Computed values

Crystal & Symmetry & Case & Theory & Calculated G0W0 band gap [eV] \\
\hline
BiScO4 & Cmmm & against: Si & G0W0@r2SCAN & 1.97 \\